Computed values

Task: estimate the PBEsol+DMFT at 600 K with a fixed double counting result for Ta2CoB2 (space group P4/mbm) (double counting: fixed, bands: pbesol, kelvin: 600).
Answer: magnetic-ion character at the poorer band edge in DMFT, set to 0 if gapless or if a wide band determines the gap 0.00 %

Task: estimate the DFT-r2SCAN result for Al₁₄In₁₃.₃Sn₁₀.₆O₆₂.₁ glass (remark: a learned potential made the glass).
Answer: zero-frequency dielectric constant 13.188

Q: What does DFT-r2SCAN give for SrFeRuAs₂ (space group I4̄m2, #119)?
A: The largest on-site spin moment (sphere-integrated) is 2.75 Bohr magnetons.

Task: estimate the DFT-r2SCAN result for Rh5GeSi2 (space group Pbam).
Answer: average partial charge on rhodium by Bader partitioning -0.52 e, average partial charge on germanium by Bader partitioning 0.55 e and average partial charge on silicon by Bader partitioning 1.02 e

Q: What does r²SCAN+rVV10 give for the CoSi(100)/Ag₂BaGeS₄(001) interface?
A: The smallest cross-interface atomic separation is 2.22 Å and the dipole-induced potential shift at the interface is 0.344 eV.

Q: What does DFT-r2SCAN give for calcium metaniobate (space group C2/m, #12)?
A: The Fröhlich α (electrons) is 3.22, the electron polaron binding energy is 247 meV, the polaron-renormalized electron effective mass is 3.3 m₀, the hole Fröhlich parameter α_h is 3.61, the polaron binding energy E_p (holes) is 292 meV and the mean polar LO phonon energy is 75 meV.

Task: estimate the HSE06 with spin–orbit coupling result for holes in the valence band of cesium tetrachloroaurate(III) (space group C2/c, #15).
Answer: 300 K Seebeck coefficient when doped to 1e+18 carriers per cubic centimeter 715 μV K⁻¹, 300 K Seebeck coefficient when doped to 1e+19 carriers per cubic centimeter 516 μV K⁻¹, 300 K Seebeck coefficient when doped to 1e+20 carriers per cubic centimeter 320 μV K⁻¹ and 300 K Seebeck coefficient when doped to 1e+21 carriers per cubic centimeter 133 μV K⁻¹

Q: What does DFT-r2SCAN give for Ru₃GaAl₂ (space group Cmmm, #65)?
A: The V/N is 13.3 Å^3/atom.

Q: What does r²SCAN+rVV10 give for Cs₂K₃NaCl₆ (space group C2/m, #12)?
A: The electron effective mass at 3° from the normal to the ab plane is 0.43 m₀ and the m_e* perpendicular to that axis is 0.45 m₀.

Q: What does r²SCAN+U+rVV10 give for CsBiMnCl₆ (space group P312, #149)?
A: The hole effective mass in the ab plane is 12 m₀ and the hole effective mass along c is 19 m₀.

Task: estimate the r²SCAN+rVV10 result for the LaZn(110)/HoAuSn(110) interface (remark: this method failed a lab check: work of separation).
Answer: work of separation 2.18 J m⁻²

Task: estimate the HSE12s result for Ti₆Nb₃FeRu₂ (space group Cmmm, #65).
Answer: calculated band gap 0.00 eV

Task: estimate the r²SCAN+rVV10 result for SrSI (space group C2/m).
Answer: energy above the convex hull 34 meV atom⁻¹, atomisation energy per atom 3.93 eV/atom, crystallographic density D_x 3.84 g/cc and energy of formation including the spin-orbit interaction -1.759 eV/atom

Task: estimate the DFT-r2SCAN result for Ba2MgSeO6 (space group Fm-3m).
Answer: threshold energy for strong absorption (10 per micrometer) 6.288 eV, reflectance (589 nm) 13.51 %, refractive index n (λ = 589 nm) 2.153, k at 589 nm 0.127, refractive index n (λ = 193 nm) 2.551 and k at 193 nm 0.283

Task: estimate the r²SCAN+rVV10 result for amorphous Nb61Zr39 oxide (remark: a learned potential made the glass).
Answer: Born effective charge averaged over Nb atoms 6.06 e, Born effective charge averaged over O atoms -2.55 e and Born effective charge averaged over Zr atoms 5.53 e

Q: What does DFT-r2SCAN give for Al2PAs (space group R-3m) (+0.8% biaxial strain in the (0001) plane)?
A: The mean density of states in a window of roughly ±0.2 eV centred on E_F is 0.293 states/eV per atom, the E_strained − E_unstrained is 1.244 meV atom⁻¹ and the mean biaxial stress (tension positive) is 1.419 GPa.

Q: What does DFT-HSE06 give for ErAgGe (space group P6̄2m, #189)?
A: The thermoelectric power of the undoped crystal parallel to the a axis at 300 K is -19 μV K⁻¹, the thermoelectric power of the undoped crystal parallel to the a axis at 600 K is -7 μV K⁻¹, the thermoelectric power of the undoped crystal parallel to the a axis at 900 K is 7 μV K⁻¹, the intrinsic S_cc(300 K) is -19 μV K⁻¹, the intrinsic S_cc(600 K) is -23 μV K⁻¹ and the intrinsic S_cc(900 K) is -21 μV K⁻¹.

Q: What does r²SCAN+rVV10 with HSE06 band edges give for the Sbᵢ defect in tetradymite-type Sb₂Te₂Se (in the growth regime where the defect forms most readily) (remark: further charges may be stable)?
A: The defect formation energy ΔH_D,q (q = +3, E_F = E_V) is 1.00 eV, the defect formation energy ΔH_D,q (q = +2, E_F = E_V) is 1.34 eV, the defect formation energy ΔH_D,q (q = +1, E_F = E_V) is 1.68 eV and the defect formation energy ΔH_D,q (q = 0, E_F = E_V) is 2.03 eV.

Q: What does DFT-HSE06 give for Ca₂MnI₆ (space group P3̄1m, #162) (at p = 1 GPa)?
A: The calculated band gap is 3.93 eV.

Q: What does DFT-r2SCAN give for Ca₂LaPd₉ (space group R3̄m, #166)?
A: The La 5d orbital occupancy per atom is 1.9, the E_F-referenced center of mass of the occupied La 5d partial DOS is -2.72 eV, the La 4f orbital occupancy per atom is 0.2, the E_F-referenced center of mass of the occupied La 4f partial DOS is -2.11 eV, the Pd 4d orbital occupancy per atom is 9.4 and the E_F-referenced center of mass of the occupied Pd 4d partial DOS is -2.65 eV.

Task: estimate the PBEsol with spin–orbit coupling result for ThCu2Si2 (space group I4/mmm).
Answer: Drude plasma energy 3.6 eV, rms Fermi velocity 0.55 ×10⁶ m/s, ω_log 16 meV, α²F(ω)/ω-weighted RMS phonon energy 24 meV, λ⟨ω²⟩ 140 meV² and λ-weighted median phonon energy 13 meV

Q: What does DFT-r2SCAN give for Co₃RuN₄ (space group P4̄3m, #215)?
A: The magnetic moment per atom is 0.10 μ_B/atom.

Q: What does DFT-r2SCAN give for K₂Na₂NpO₄ (space group C2/m, #12)?
A: The effective mass of holes in the b direction is 26 m₀.

Q: What does DFT-HSE06 give for BaPd₃Ga₂ (space group P6/mmm, #191)?
A: The min. optical phonon freq. at Γ (imag. as negative) is 30.34 cm^-1.